Computed values

[r2SCAN shifted to the HSE06 gap] Ag3AsBr2F6 (C2/m): 589 nm refractive index along an indicatrix axis inclined at 31° to a = 1.77, RI at 589 nm (along b) = 1.81, index of refraction at 589 nm for light polarized 33° from the c-axis = 1.87
[r2SCAN shifted to the HSE06 gap] CuO6Se2Zn (P2_1/c): 589 nm refractive index along an indicatrix axis inclined at 18° to a = 2.03, RI at 589 nm (along b) = 2.03, index of refraction at 589 nm for light polarized 16° from the c-axis = 2.16
[r2SCAN+rVV10 shifted to the HSE06 gap] C12H13NO2 (P2_1): 589 nm refractive index along an indicatrix axis inclined at 36° to a = 1.64, RI at 589 nm (along b) = 1.69, index of refraction at 589 nm for light polarized 36° from the c-axis = 1.80
[r2SCAN+rVV10 shifted to the HSE06 gap] Ba6FGe2N (P2_1/c): RI at 589 nm (along a) = 3.27, RI at 589 nm (along b) = 3.15, n(589 nm, E ⊥ ab) = 3.39
[r2SCAN shifted to the HSE06 gap] Cl5O6Si2Tb3 (C2/m): 589 nm refractive index along an indicatrix axis inclined at 7° to a = 1.73, principal refractive index at 589 nm (axis nearly normal to the ab plane) = 1.74, RI at 589 nm (along b) = 1.79
[r2SCAN+U shifted to the HSE06 gap] Ac2AlO6V (C2/m): n(589 nm) for E ⊥ bc = 2.05, RI at 589 nm (along b) = 2.11, real part of the refractive index for E ∥ c at 589 nm = 2.11
[r2SCAN+U shifted to the HSE06 gap] CoMnO6Te (P4_2nm): refractive index for 589 nm light polarised normal to the c axis = 3.23, real part of the refractive index for E ∥ c at 589 nm = 3.58
[r2SCAN+U shifted to the HSE06 gap] Ba2Cu2NiF12 (P-1): RI at 589 nm (along a) = 1.05, index of refraction at 589 nm for light polarized 45° from the c-axis = 1.35, refractive index n at 25° from [010] (λ = 589 nm) = 1.83